Computed values

Pd3PtGe2Si2 (No. 38) was studied in MACE-MPA-0 (machine-learned potential), where its volume of the conventional unit cell (16 atoms) equals 240.9 Å³.
Within DFT (PBEsol), Pb3V2NbMg6 (No. 12) is found to have a volume of the conventional unit cell (24 atoms) of 479.9 Å³.